First-principles data

Calculations on GeSi3 [Pmma, no. 51] with r²SCAN yield a cell volume of 165.7 Å³ and a number of formula units Z of 2.

With MACE-MPA-0 (machine-learned potential), we obtain for WAlF6 [Fm-3m, no. 225] a cell volume of 489.7 Å³, a number of formula units Z of 4 and a volume per atom of 15.30 Å³.

With PBEsol, we obtain for CoRuSi2 [P4mm, no. 99] a cell volume (Z = 1) of 48.08 Å³.

Calculations on As2P2Te [P21, no. 4] with r²SCAN yield a cell volume of 279.2 Å³ and a number of formula units Z of 2.